First-principles data

AuS2Cl (space group C2221, #20), +1% strain along [100], no Poisson relaxation by rev-vdW-DF2 -> optical transition energy (median) 2.169 eV, E_strain 0.655 meV/atom, σ_uniaxial (tensile > 0) 1.026 GPa
TaSe4At (space group P-1) by r²SCAN+rVV10 -> Drude plasma frequency 1.20 eV, v_F,rms 2.51 ×10⁵ m/s, product of resistivity and mean free path 101 ×10⁻¹⁶ Ω m², lowest free-carrier plasma energy 0.54 eV, highest plasma frequency ω_p in any direction 1.81 eV, ρλ product along the best axis 53.7 ×10⁻¹⁶ Ω m²